Computed values

- Si [Cmcm]: r2SCAN meta-GGA convex hull distance ΔE$_{hull}$ 130 meV per atom, cohesive energy of the solid 4.54 eV per atom, density 2.00 g cm⁻³ [measured: Si (Fd-3m): cohesive energy = 450 kJ/mol (heat of vaporisation); Si (phase not stated): density = 2.33 g/cm³ (p+ diffused layer)]
- Sr$_5$P$_3$H [P6$_3$/mcm]: r2SCAN+rVV10 convex hull distance ΔE$_{hull}$ 0.0 meV per atom, cohesive energy of the solid 3.74 eV per atom, density 3.83 g cm⁻³
- I41/amd TiO2(112) on Cmc21 Bi2SiO5(100): r2SCAN+rVV10 with HSE06 band edges valence band offset E$_v$(TiO$_2$) − E$_v$(Bi$_2$SiO$_5$) -0.0357 eV, conduction band offset E$_c$(TiO$_2$) − E$_c$(Bi$_2$SiO$_5$) -0.181 eV
- lead zirconium oxide [Pbam], bismuth replacing lead, 4h site at (0.19, 0.12, 0.5): r2SCAN with HSE06 band edges 0–0 transition energy for hole capture starting from charge state -3 3.22 eV, relaxation energy for hole capture in charge state -3 0.79 eV, average vibrational quantum for hole capture by a center of charge -3 45 meV, Huang–Rhys factor (lower bound) for hole capture in the -3 charge state 17.6, classical hole capture barrier from the configuration coordinate diagram (initial charge -3) 1.86 eV, PL band maximum ħω_max for radiative capture of a VBM hole in charge state -3 2.42 eV
- K$_2$LiInBi$_2$ [Ibam]: r2SCAN+rVV10 shifted to the HSE06 gap computed absorption edge offset above E$_g$ 0.30 eV, direct absorption onset at α = 10 μm⁻¹ 1.64 eV, absorption coefficient at 589 nm from direct transitions 35 per μm, maximum theoretical PV efficiency for a 0.5-micrometer-thick absorber (direct absorption only) 17.2 %
- YLuPSbO$_8$ [I$\bar{4}$m2]: r2SCAN meta-GGA ΔE$_f$ -2.84 eV per atom
- corundum (aluminium oxide), nitrogen–zirconium defect pair (N$_{O}$–Zr$_{Al}$): HSE06 hybrid DFT (−/2−) charge transition level above the VBM 8.09 eV, (−/2−) charge transition level below the CBM 0.02 eV
- Ni$_4$ZnSb [C2/m]: DFT-LDA density of electronic states g(E) within roughly 0.2 eV on either side of the Fermi level 0.659 states/eV per atom
- BaBPO5 [P3121]: r2SCAN meta-GGA high-frequency dielectric constant 2.76, ε$_{ion}$ 5.05, refractive index 1.66, birefringence 0.029, sub-gap reflectivity R 0.062, electronic dipole polarizability 9.09 Å³ per formula unit
- Ba$_3$Ti$_3$O$_8$ [P$\bar{1}$]: r2SCAN+U ΔE$_f$ -3.24 eV per atom
- RbCdAuSe2 [Cmme]: r2SCAN+rVV10 valence-band separation E$_{v1}$ − E$_{v2}$ 0.13 eV
- Sr2Ni4BiSb3 [P-4m2]: r2SCAN meta-GGA density of states at the Fermi level 0.55 per eV per atom